Simulation summary

Crystal  Space group  Functional  Remark  B0 [GPa]  experiment
siderite (FeCO3)  R-3c  PBEsol, under hydrostatic pressure  -  115  bulk modulus = 123.7 GPa (siderite, isotropic polycrystal average)
YPt4In  F-43m  DFT-r2SCAN  -  178  -
Be2MgS3  Cmc2_1, No. 36  r2SCAN+rVV10  -  84  -
Y3TiB8  P6/mmm  DFT-PBEsol  -  184  -
CaSr2Zn2  I4/mmm, No. 139  DFT-r2SCAN  -  24  -
HgMnPd  P4/nmm  SevenNet-l3i5 (machine-learned potential)  not the ground state; doubtful: it relaxed to a cell whose proportions differ from the given one's by over 8%  181  -
B4Cr4Si  Immm, No. 71  DFT-r2SCAN  -  273  -
C10H22MgO2  C2/c, No. 15  r2SCAN+rVV10  -  13  -